rhombohedral SrNiZn2 (#166) was studied in r²SCAN (remark: metallic, and in good metals electrons carry most of the heat), where its ratio of bulk to shear moduli (K/G) equals 2.43, its longitudinal elastic wave velocity (vl) equals 4.06 km s⁻¹, its vt equals 2.09 km s⁻¹, its vm equals 2.34 km s⁻¹, its Debye temperature θD equals 254 K and its amorphous limit of the lattice thermal conductivity equals 0.61 W m⁻¹ K⁻¹.